crystal  space group  theory  remark  result
Cu$_{7}$AgAu$_{4}$  C2/m, No. 12  r2SCAN meta-GGA  -  volume of the unit cell (24 atoms) 347.8 Å³
GaTaO$_{4}$  Cmmm, No. 65  optB88-vdW  -  cell volume (12 atoms) 134.0 Å³; volume per atom 11.17 Å³
PbGe$_{8}$Si$_{3}$  P3m1, No. 156  HSE06 hybrid DFT  -  volume of the conventional unit cell 281.0 Å³; number of atoms in the cell 12
FeGa  Cmcm  HSE06 hybrid DFT  not the ground state  volume of the conventional unit cell 113.3 Å³; number of atoms in the cell 8